With DFT (r2SCAN), we obtain for Ho3P2Se (space group P-3m1) a density of 7.76 g/cm³, an energy above competing phases of -13 meV/atom and a states at Fermi level of 0.20 per eV per atom.
With DFT (r2SCAN), we obtain for Ti4SiN3 (space group P6_3/mmc) a density of 4.99 g/cm³, an energy above competing phases of 32 meV/atom, a cohesive energy of 6.34 eV/atom and a states at Fermi level of 0.45 per eV per atom.
Measurements on NO2F (solid) find a density of 1.92 g/cm³. Calculations on nitryl fluoride (space group Fmm2) with r2SCAN+rVV10 yield a density of 2.07 g/cm³, an energy above competing phases of -133 meV/atom and a cohesive energy of 3.37 eV/atom.
With DFT (r2SCAN), we obtain for Nb2Co2In (space group P4/mbm) a density of 8.99 g/cm³.
With DFT (r2SCAN), we obtain for In2SnSe (space group I-42d) a density of 5.35 g/cm³, a cohesive energy of 2.95 eV/atom and a states at Fermi level of 0.00 per eV per atom.
With r2SCAN+rVV10, we obtain for amorphous As16Se84 (remark: a learned potential made the glass) a density of 4.294 g/cm³, a Young's modulus of 13.539 GPa and a mean bond length of 2.389 Å.
With DFT (r2SCAN), we obtain for Sc3Rh3Ge2Si (space group P-62m) a density of 7.082 g/cm³, a mean distance to the nearest neighbour of 2.587 Å, a lattice constant a of 6.683 Å, a lattice constant c of 3.740 Å and a mean distance from the Rh site to its 12 nearest neighbours of 2.817 Å.
Experiment gives LaS (Fm-3m) a density of 5660 kg/m³ and a cohesive energy of 281.16 kcal/mol. With r2SCAN+rVV10, we obtain for rocksalt lanthanum monosulfide (space group Fm-3m) a density of 5.63 g/cm³, an energy above competing phases of -146 meV/atom, a cohesive energy of 6.12 eV/atom and a states at Fermi level of 0.57 per eV per atom.
With DFT (r2SCAN), we obtain for CsZnSbBrCl5 (space group P1) a density of 3.093 g/cm³, a mean distance to the nearest neighbour of 2.606 Å, a lattice constant a of 6.575 Å, a lattice constant b of 6.841 Å, a lattice constant c of 7.865 Å and a mean distance from Cl to its 2 nearest neighbours of 2.570 Å.
With DFT (r2SCAN), we obtain for Cu2Ga (space group R-3m) (no spin) a density of 8.25 g/cm³, a cohesive energy of 3.60 eV/atom and a states at Fermi level of 0.265 per eV per atom.
With DFT-PBEsol, we obtain for MoGeSi (space group I4mm) a density of 7.742 g/cm³, a mean distance to the nearest neighbour of 2.617 Å, a lattice constant a of 3.246 Å, a lattice constant c of 8.008 Å and a mean distance from the Mo site to its 10 nearest neighbours of 2.653 Å.
Calculations on Li2Ti7N8 (space group P-3m1) with DFT (r2SCAN) yield a density of 4.87 g/cm³, a cohesive energy of 6.10 eV/atom and a states at Fermi level of 0.344 per eV per atom.
Calculations on Ta3NbMo2 (space group I4/mmm) (ordered I4/mmm structure with 56% unlike-atom pairs) with DFT (r2SCAN) yield a density of 13.38 g/cm³, a mean distance to the nearest neighbour of 2.794 Å, a lattice constant a of 4.590 Å and a lattice constant c of 19.50 Å.
With r2SCAN+rVV10, we obtain for a-(Nb2O5)0.491(Ta2O5)0.361(GeO2)0.148 (remark: a learned potential made the glass) a density of 5.414 g/cm³, a Young's modulus of 71.672 GPa, a mean coordination of the cations of 5.465, a mean bond length of 1.937 Å and a formation energy of -2.823 eV/atom.
Calculations on SnIr2Te2Se (space group P2_1) with r2SCAN+rVV10 yield a density of 10.95 g/cm³, an energy above competing phases of -27 meV/atom and a cohesive energy of 4.78 eV/atom.
Calculations on LiCa5Mg9P9S (space group P3m1) with hybrid DFT (HSE06) yield a density of 2.30 g/cm³ and an energy above competing phases of 9 meV/atom.